DFT results

At the r²SCAN level, TlBF4 in Pnma shows a CV at 50 K of 55.2 J/(mol K), a CV at 100 K of 72.6 J/(mol K), a CV at 200 K of 93.6 J/(mol K), a CV at 298 K of 109.8 J/(mol K), a CV at 600 K of 133.8 J/(mol K) and a CV at 1000 K of 142.8 J/(mol K).

At the r²SCAN level, WRhIr2 in Amm2 shows an E_above_hull of 0.0 meV atom⁻¹, a crystal binding energy relative to isolated atoms of 7.26 eV/atom, a density of states at the Fermi level of 0.59 per eV per atom, a γ_bare of 5.60 mJ/(mol K²), a volumetric mass density of 19.47 g/cm^3 and a ΔEf with SOC of -0.344 eV/atom.

At the r²SCAN level, Zr2PdZn in I4/mmm shows an E_above_hull of 109 meV atom⁻¹, a crystal binding energy relative to isolated atoms of 4.63 eV/atom, a density of states at the Fermi level of 1.02 per eV per atom, a γ_bare of 9.60 mJ/(mol K²) and a volumetric mass density of 8.05 g/cm^3.

At the r²SCAN level, Y3Mg3CuSi2 in P-62m shows an E_above_hull of 0.0 meV atom⁻¹, a crystal binding energy relative to isolated atoms of 3.98 eV/atom, a density of states at the Fermi level of 0.21 per eV per atom, a γ_bare of 4.50 mJ/(mol K²) and a volumetric mass density of 3.99 g/cm^3.

At the PBEsol level, MgCN2 (magnesium cyanamide) in R-3m, No. 166 shows a lowest ω_opt(Γ) (< 0 if imaginary) of 256.4 cm⁻¹, an isotropically averaged linear thermal expansion coefficient (TEC) at 300 K of 10.70 10⁻⁶/K, a CTE perpendicular to c at 300 K of 14.60 10⁻⁶/K, an αc at 300 K of 2.905 10⁻⁶/K, a Grüneisen constant γ at 300 K of 1.214 and a Cp(300 K) of 65.60 J/(mol K).

In experiments on AlCl3 (C2/m), the heat capacity is 91.8 J/(mol K) (298.15 K). At the r2SCAN, harmonic, at constant volume level, AlCl3 (aluminum chloride) in Fddd, No. 70 shows a harmonic heat capacity CV at 298 K (r2SCAN) of 88.8 J/(mol K).

According to r²SCAN, V5Fe4Co in P4/mmm, No. 123 has an E_above_hull of 78 meV atom⁻¹, a crystal binding energy relative to isolated atoms of 4.74 eV/atom, a density of states at the Fermi level of 0.84 per eV per atom, a γ_bare of 19.9 mJ/(mol K²) and a volumetric mass density of 7.18 g/cm^3.

At the r2SCAN+rVV10 level, SbTeSe3 in P2_1/m, No. 11 shows an E_above_hull of 116 meV atom⁻¹, a crystal binding energy relative to isolated atoms of 2.72 eV/atom, a density of states at the Fermi level of 0.08 per eV per atom, a γ_bare of 0.95 mJ/(mol K²), a volumetric mass density of 5.09 g/cm^3 and a ΔEf with SOC of -0.031 eV/atom.

At the PBEsol+DMFT level, CoAlGe in P4/nmm, No. 129 (+1% isotropic strain within the (110) plane) shows a Sommerfeld coefficient γ of 5.583 mJ/(mol K²).

At the PBEsol level, ScCuOTe in P4/nmm, No. 129 shows a lowest ω_opt(Γ) (< 0 if imaginary) of 61.64 cm⁻¹, an isotropically averaged linear thermal expansion coefficient (TEC) at 300 K of 15.02 10⁻⁶/K, a CTE perpendicular to c at 300 K of 17.44 10⁻⁶/K, an αc at 300 K of 10.19 10⁻⁶/K, a Grüneisen constant γ at 300 K of 1.802 and a Cp(300 K) of 91.20 J/(mol K).

At the r2SCAN+rVV10 level, LiPu3Br8 in R-3m, No. 166 shows an E_above_hull of 36 meV atom⁻¹, a crystal binding energy relative to isolated atoms of 3.89 eV/atom, a density of states at the Fermi level of 0.47 per eV per atom, a γ_bare of 13.3 mJ/(mol K²), a volumetric mass density of 5.88 g/cm^3 and a ΔEf with SOC of -1.779 eV/atom.

At the r²SCAN level, La2RhPt3Ge4 in P-4m2, No. 115 shows an E_above_hull of 13 meV atom⁻¹, a crystal binding energy relative to isolated atoms of 5.61 eV/atom, a density of states at the Fermi level of 0.51 per eV per atom, a γ_bare of 11.9 mJ/(mol K²), a volumetric mass density of 10.86 g/cm^3 and a ΔEf with SOC of -1.014 eV/atom.

At the r2SCAN+rVV10 level, Hf0.51Ti0.27Si0.22O2 glass (remark: a learned potential made the glass) shows a vibrational entropy at 300 K of 2.16 k_B per atom and a zero point energy EZP of 77.9 meV atom⁻¹.

At the r²SCAN level, MgPdZn2 in I4/mmm, No. 139 shows an E_above_hull of 19 meV atom⁻¹, a crystal binding energy relative to isolated atoms of 2.62 eV/atom, a density of states at the Fermi level of 0.20 per eV per atom, a γ_bare of 1.92 mJ/(mol K²) and a volumetric mass density of 7.35 g/cm^3.

At the r²SCAN level, ScPtCu4 in F-43m shows an E_above_hull of 20 meV atom⁻¹, a crystal binding energy relative to isolated atoms of 4.63 eV/atom, a density of states at the Fermi level of 0.76 per eV per atom, a γ_bare of 10.74 mJ/(mol K²), a volumetric mass density of 10.27 g/cm^3 and a ΔEf with SOC of -0.412 eV/atom.

According to r2SCAN, harmonic, Ni2BeSi in P2_1, No. 4 has a ratio of upper to lower edge energy of the lowest-energy phonon gap with the r2SCAN meta-GGA (taken as 1 if gapless) of 1.03, a r2SCAN-calculated energy of zero-point motion of 56.3 meV atom⁻¹ and a DFT (r2SCAN) vibrational entropy at T = 298 K of 80.4 J/(mol K).

At the r²SCAN level, Co3CuGa4 in P4/mmm shows an E_above_hull of 43 meV atom⁻¹, a crystal binding energy relative to isolated atoms of 3.82 eV/atom, a density of states at the Fermi level of 0.30 per eV per atom, a γ_bare of 5.68 mJ/(mol K²) and a volumetric mass density of 8.96 g/cm^3.

At the r²SCAN level, Ba3Mg2Zn3 in Cmcm, No. 63 shows an E_above_hull of 36 meV atom⁻¹, a crystal binding energy relative to isolated atoms of 1.88 eV/atom, a density of states at the Fermi level of 0.63 per eV per atom, a γ_bare of 11.84 mJ/(mol K²) and a volumetric mass density of 4.14 g/cm^3.

According to r²SCAN, Sc2Ru3Ga2 in C2/m, No. 12 has an E_above_hull of 62 meV atom⁻¹, a crystal binding energy relative to isolated atoms of 5.18 eV/atom, a density of states at the Fermi level of 0.26 per eV per atom, a γ_bare of 4.34 mJ/(mol K²) and a volumetric mass density of 8.09 g/cm^3.

At the PBEsol+DMFT level, CaVO2H in P4/mmm (remark: not the ground state) shows a Sommerfeld coefficient γ of 23.715 mJ/(mol K²).

At the PBEsol+DMFT level, Co2Al2Si in P-3m1, No. 164 shows a Sommerfeld coefficient γ of 8.840 mJ/(mol K²).

According to r²SCAN, Y3Zr3CuTe2 in P-62m, No. 189 has an E_above_hull of 66 meV atom⁻¹, a crystal binding energy relative to isolated atoms of 4.90 eV/atom, a density of states at the Fermi level of 0.76 per eV per atom, a γ_bare of 16.11 mJ/(mol K²), a volumetric mass density of 6.48 g/cm^3 and a ΔEf with SOC of -0.693 eV/atom.

According to PBEsol+DMFT, Ta7Ni in Im-3m, No. 229 has a Sommerfeld coefficient γ of 22.400 mJ/(mol K²).

At the r2SCAN+rVV10, quasi-harmonic to first order, at constant pressure, with the electrons' part, if any level, Y5BiTe5 in C2/m, No. 12 shows a r2SCAN isobaric heat capacity at 300 K of 273 J/(mol K).